We ran r2SCAN+U on tetragonal FeCuYRaO5 (space group No. 99) and found that its electron density of states mass is 2.2 m_e, its effective density of conduction states at 300 K is 8.3e+19 per cm³, its distance to the next conduction band of its spin is 1.89 eV, its hole mass is 0.56 m_e, its hole density of states mass is 2.5 m_e and its effective density of valence states at 300 K is 1e+20 per cm³. We ran r2SCAN+rVV10 on orthorhombic SbSCl (antimony sulfochloride) (space group No. 62) and found that its electron density of states mass is 1.3 m_e, its effective density of conduction states at 300 K is 3.8e+19 per cm³, its distance to the next conduction band is 0.18 eV, its hole mass is 0.83 m_e, its hole density of states mass is 1.3 m_e and its effective density of valence states at 300 K is 3.7e+19 per cm³. We ran r2SCAN+rVV10 on monoclinic ZrAgNaTe3 (space group No. 11) and found that its electron density of states mass is 0.70 m_e, its effective density of conduction states at 300 K is 1.5e+19 per cm³, its distance to the next conduction band is 0.17 eV, its hole mass is 0.50 m_e, its hole density of states mass is 0.95 m_e and its effective density of valence states at 300 K is 2.3e+19 per cm³. When triclinic C11H8ClN5O7 (space group No. 2) is calculated with r2SCAN+rVV10, the electron density of states mass is 5.8 m_e, the effective density of conduction states at 300 K is 3.5e+20 per cm³, the distance to the next conduction band is 0.08 eV, the hole mass is 4.3 m_e, the hole density of states mass is 4.9 m_e and the effective density of valence states at 300 K is 2.7e+20 per cm³. When Co2P2O7 (space group C2/c) is calculated with r2SCAN+U, the electron density of states mass is 21 m_e, the effective density of conduction states at 300 K is 2.4e+21 per cm³, the distance to the next conduction band of its spin is 0.06 eV, the hole mass is 6.7 m_e, the hole density of states mass is 8.6 m_e and the effective density of valence states at 300 K is 6.3e+20 per cm³. When monoclinic NpLaK2S4 (space group No. 10) is calculated with r2SCAN+rVV10, the electron density of states mass is 1.2 m_e, the effective density of conduction states at 300 K is 3.3e+19 per cm³, the distance to the next conduction band of its spin is 0.03 eV, the hole mass is 6.2 m_e, the hole density of states mass is 6.0 m_e and the effective density of valence states at 300 K is 3.7e+20 per cm³. When spinel CuFeRh4S8 (space group F-43m) is calculated with r²SCAN, the electron density of states mass is 15 m_e, the effective density of conduction states at 300 K is 1.5e+21 per cm³, the distance to the next conduction band of its spin is 0.00 eV, the hole mass is 4.9 m_e, the hole density of states mass is 8.6 m_e and the effective density of valence states at 300 K is 6.4e+20 per cm³. We ran r2SCAN+rVV10 on rhombohedral C60 polymer (carbon) and found that its electron density of states mass is 4.7 m_e, its effective density of conduction states at 300 K is 2.6e+20 per cm³, its distance to the next conduction band is 0.70 eV, its hole mass is 1.1 m_e, its hole density of states mass is 1.7 m_e and its effective density of valence states at 300 K is 5.4e+19 per cm³. In experiments on C (diamond, Fd-3m), the hole mass is 1.1 m_e (single crystal, 1e+16 carriers per cm³, 300 K, type IIb, p-type, optical). We ran r²SCAN on orthorhombic zirconium tungstate phosphate and found that its electron density of states mass is 6.3 m_e, its effective density of conduction states at 300 K is 4e+20 per cm³, its distance to the next conduction band is 0.00 eV, its hole mass is 12 m_e, its hole density of states mass is 9.7 m_e and its effective density of valence states at 300 K is 7.6e+20 per cm³. When monoclinic CuY2Ge2O8 (space group No. 8) is calculated with r²SCAN, the electron density of states mass is 12 m_e, the effective density of conduction states at 300 K is 9.9e+20 per cm³, the distance to the next conduction band of its spin is 0.00 eV, the hole mass is 9.4 m_e, the hole density of states mass is 12 m_e and the effective density of valence states at 300 K is 1.1e+21 per cm³. We ran r2SCAN+rVV10 on monoclinic PuHoNa2Te4 (space group No. 10) and found that its electron density of states mass is 12 m_e, its effective density of conduction states at 300 K is 1e+21 per cm³, its distance to the next conduction band of its spin is 0.01 eV, its hole mass is 0.57 m_e, its hole density of states mass is 0.71 m_e and its effective density of valence states at 300 K is 1.5e+19 per cm³. When trigonal W3CsCl9 (space group No. 147) is calculated with r2SCAN+U+rVV10, the electron density of states mass is 13 m_e, the effective density of conduction states at 300 K is 1.2e+21 per cm³, the distance to the next conduction band of its spin is 0.22 eV, the distance to the conduction bottom of the other spin is 0.00 eV, the hole mass is 4.2 m_e and the hole density of states mass is 2.9 m_e. When orthorhombic Cu3Ba2O5 (space group No. 65) is calculated with r²SCAN, the electron density of states mass is 12 m_e, the effective density of conduction states at 300 K is 1e+21 per cm³, the distance to the next conduction band of its spin is 0.53 eV, the hole mass is 0.72 m_e, the hole density of states mass is 3.2 m_e and the effective density of valence states at 300 K is 1.5e+20 per cm³. When A-type lutetium(III) oxide (space group No. 164) is calculated with r²SCAN, the electron density of states mass is 0.44 m_e, the effective density of conduction states at 300 K is 7.3e+18 per cm³, the distance to the next conduction band is 1.26 eV, the hole mass is 1.3 m_e, the hole density of states mass is 1.3 m_e and the effective density of valence states at 300 K is 3.7e+19 per cm³. We ran r2SCAN+U on orthorhombic NiLi2Cl4 (space group No. 65) and found that its electron density of states mass is 8.1 m_e, its effective density of conduction states at 300 K is 5.7e+20 per cm³, its distance to the next conduction band of its spin is 0.05 eV, its hole mass is 1.9 m_e, its hole density of states mass is 6.8 m_e and its effective density of valence states at 300 K is 4.4e+20 per cm³. We ran r²SCAN on monoclinic Er2Si2O7 (erbium pyrosilicate) (space group No. 14) and found that its electron density of states mass is 0.49 m_e, its effective density of conduction states at 300 K is 8.6e+18 per cm³, its distance to the next conduction band is 1.03 eV, its hole mass is 3.0 m_e, its hole density of states mass is 3.2 m_e and its effective density of valence states at 300 K is 1.5e+20 per cm³. We ran r2SCAN+rVV10 on orthorhombic ZnCa2SrSe4 (space group No. 63) and found that its electron density of states mass is 0.50 m_e, its effective density of conduction states at 300 K is 8.9e+18 per cm³, its distance to the next conduction band is 0.20 eV, its hole mass is 0.70 m_e, its hole density of states mass is 0.83 m_e and its effective density of valence states at 300 K is 1.9e+19 per cm³. When C13H22O5 (space group P-1) is calculated with r2SCAN+rVV10, the electron density of states mass is 12 m_e, the effective density of conduction states at 300 K is 1.1e+21 per cm³, the distance to the next conduction band is 0.00 eV, the hole mass is 14 m_e, the hole density of states mass is 9.4 m_e and the effective density of valence states at 300 K is 7.2e+20 per cm³. We ran r2SCAN+rVV10 on orthorhombic CS2 (carbon disulphide) (space group No. 64) and found that its electron density of states mass is 2.6 m_e, its effective density of conduction states at 300 K is 1e+20 per cm³, its distance to the next conduction band is 0.11 eV, its hole mass is 1.7 m_e, its hole density of states mass is 4.1 m_e and its effective density of valence states at 300 K is 2e+20 per cm³. We ran r2SCAN+rVV10 on monoclinic SnScAgTe3 (space group No. 11) and found that its electron density of states mass is 1.0 m_e, its effective density of conduction states at 300 K is 2.6e+19 per cm³, its distance to the next conduction band is 0.00 eV, its hole mass is 0.48 m_e, its hole density of states mass is 1.3 m_e and its effective density of valence states at 300 K is 3.9e+19 per cm³. When monoclinic YErTl2Se4 (space group No. 10) is calculated with r2SCAN+rVV10, the electron density of states mass is 2.2 m_e, the effective density of conduction states at 300 K is 8.4e+19 per cm³, the distance to the next conduction band is 0.00 eV, the hole mass is 0.28 m_e, the hole density of states mass is 0.31 m_e and the effective density of valence states at 300 K is 4.3e+18 per cm³. We ran r2SCAN+U on triclinic Co3OF5 (space group No. 2) and found that its electron density of states mass is 5.1 m_e, its effective density of conduction states at 300 K is 2.9e+20 per cm³, its distance to the next conduction band of its spin is 0.04 eV, its distance to the conduction bottom of the other spin is 2.25 eV, its hole mass is 13 m_e and its hole density of states mass is 9.4 m_e. When trigonal In4Cs2O7 (space group No. 162) is calculated with r²SCAN, the electron density of states mass is 0.26 m_e, the effective density of conduction states at 300 K is 3.4e+18 per cm³, the distance to the next conduction band is 3.10 eV, the hole mass is 2.0 m_e, the hole density of states mass is 7.7 m_e and the effective density of valence states at 300 K is 5.4e+20 per cm³. We ran r2SCAN+rVV10 on monoclinic Cd3NaRbS4 (space group No. 8) and found that its electron density of states mass is 0.24 m_e, its effective density of conduction states at 300 K is 3e+18 per cm³, its distance to the next conduction band is 1.70 eV, its hole mass is 1.7 m_e, its hole density of states mass is 5.3 m_e and its effective density of valence states at 300 K is 3.1e+20 per cm³.